Calculated properties

- CaCuSb2 (P4/nmm): PET-OMat-S (machine-learned potential) conventional cell volume (Z = 2) 191.9 Å³
- hexagonal LiLuSn (P6_3mc): r²SCAN conventional cell volume 130.8 Å³, number of formula units Z 2
- tetragonal MgSc2Sn2 (P4/mbm): LAK conventional cell volume 240.2 Å³, number of atoms in the cell 10
- orthorhombic Rb2PdN2O4Cl2 (Cmce): PET-OMat-S (machine-learned potential) conventional cell volume 965.6 Å³, number of formula units Z 4
- L21 TiMnRh2: r²SCAN conventional cell volume 229.3 Å³, number of atoms in the cell 16
- monoclinic UO2Br2·3H2O (P2_1/c): r2SCAN+rVV10 conventional cell volume (56 atoms) 778.4 Å³
- rhombohedral Hf2IrAgSn2 (R3m): PET-OMat-S+D3(BJ) (machine-learned potential) conventional cell volume (hexagonal axes, 18 atoms) 385.7 Å³
- tetragonal Zn2TeSe (P-4m2): LDA conventional cell volume 96.98 Å³, number of atoms in the cell 4, volume per atom 24.24 Å³
- tetragonal In6P5As (P-4m2): PET-OMAD-S (machine-learned potential) conventional cell volume 310.4 Å³, number of formula units Z 1
- Li5Sc2TaO8 (C2): HSE06 conventional cell volume (32 atoms) 309.8 Å³
- monoclinic CdHfO3 (cadmium hafnate) (C2/m): SevenNet-0 (machine-learned potential) conventional cell volume (Z = 4) 282.7 Å³
- K2RbIrH6 (Fm-3m): PBEsol conventional cell volume 601.3 Å³, number of formula units Z 4